Computed values

Crystal	Space group	Method	States at the Fermi level [per eV per atom]
Al$_{6}$AuGd$_{2}$Si$_{4}$	R$\bar{3}$m, #166	r²SCAN	0.25
V4CrPt5	P4/mmm	r²SCAN	0.61
La3Ni2Sn7	Cmmm	r²SCAN	0.34
ordered Ba$_{0.5}$Ca$_{0.5}$Ag$_{2}$	P6/mmm, #191	r²SCAN	0.30
In$_{7}$Rh$_{4}$Y$_{3}$	C2/m, #12	r²SCAN	0.49
In$_{5}$Zn$_{3}$Ba$_{2}$	P$\bar{4}$m2, #115	r²SCAN	0.39
Ca2Au3In4Ge2	Cmmm	r²SCAN	0.36
Au$_{3}$Pt	R$\bar{3}$m, #166	r²SCAN	0.37
Pd$_{3}$Co	R$\bar{3}$m, #166	r²SCAN	0.84
CuFeCaC	P4/nmm, #129	r²SCAN	0.48
ZnRuFeV	F$\bar{4}$3m, #216	r²SCAN	0.80
AuV$_{2}$N	R$\bar{3}$m, #166	r²SCAN	0.42
Ba$_{2}$Ge$_{2}$Bi	Cmmm, #65	r2SCAN+rVV10	0.42
NiNb$_{2}$Se$_{4}$S$_{2}$	C2/m, #12	r2SCAN+rVV10	0.16
ordered Ba$_{0.5}$Sr$_{0.5}$Ni	Amm2, #38	r²SCAN	0.53
Y$_{8}$GeP$_{3}$Te$_{3}$	R$\bar{3}$m, #166	r2SCAN+rVV10	0.42
CoPt8Cu2	C2/m	r²SCAN	0.81
AuGeTe$_{4}$	C2/m, #12	r2SCAN+rVV10	0.48
AuPt$_{12}$Hf$_{3}$	P4/mmm, #123	r²SCAN	0.52
Au$_{3}$Mg$_{6}$Ba$_{2}$	P$\bar{6}$2m, #189	r²SCAN	0.56
Pt$_{4}$RhB$_{3}$	Cc, #9	r²SCAN	0.30
NbLaN$_{2}$	Pnma, #62	r²SCAN	0.31
BaK$_{3}$Cs$_{4}$Cl$_{8}$	R$\bar{3}$m, #166	r2SCAN+rVV10	0.33
Sn$_{3}$Sc$_{4}$	I$\bar{4}$3d, #220	r²SCAN	0.18